Formula, Space group, System, Method, Result
Na2O3U, "C2/m, #12", -, r2SCAN+U shifted to the HSE06 gap, calculated E_onset − Eg 0.11 eV; direct absorption onset at α = 10 μm⁻¹ 3.63 eV; direct optical absorption coefficient α at λ = 589 nm 0.00 per μm; η_max of an ideal 0.5 μm thick solar cell (direct transitions only) 8.9 %
Al4Bi2InP3, "R3m, #160", -, r²SCAN, lowest optical phonon frequency at Γ (imaginary shown as negative) 29.59 cm^-1; orientation-averaged phonon thermal conductivity at 300 K 13.10 W/mK; in-plane (⊥ c) lattice thermal conductivity at 300 K 16.69 W/mK; average lattice thermal conductivity of the isotopically pure crystal at 300 K 13.10 W/mK
La2Ni, "C2/m, #12", -, r²SCAN, ρλ figure of merit along the worst transport axis 31.6 ×10⁻¹⁶ Ω m²; degree of spin polarization of the current -10 %
Ba2AlRuO6, R-3m, at 600 K, r²SCAN, median heat-carrier MFP 15 nm; median speed of heat-carrying phonons 2.9 km s⁻¹; median phonon scattering time for heat-carrying modes 5.3 ps
PtSe2(0001)/SiO2(101) (P41212) stack, -, -, r2SCAN+rVV10, shortest nearest-neighbour distance across the interface 2.11 Å; interface dipole potential -2.30 eV
C14H14I2N2O2Pt, "P21/c, #14", -, r2SCAN+rVV10, carbon 2p occupation number per atom 2.6; occupied C 2p band centre relative to the VBM -5.78 eV; oxygen 2p occupation number per atom 4.6; occupied O 2p band centre relative to the VBM -4.27 eV; iodine 5p occupation number per atom 5.4; occupied I 5p band centre relative to the VBM -1.57 eV
CaIn2O4 (calcium indium oxide), "P21/c, #14", -, r2SCANh, high-frequency dielectric constant ε∞ 3.92; frequency of the softest optical mode at the Brillouin-zone center 57 cm^-1; highest optical phonon frequency for q → 0 including the nonanalytic term 710 cm^-1
AgAlS4Zn2, "I-42m, #121", Li_Zn center, HSE06, acceptor ionization energy (0/−) 0.41 eV; transition level ε(0/−) measured down from the CBM 2.68 eV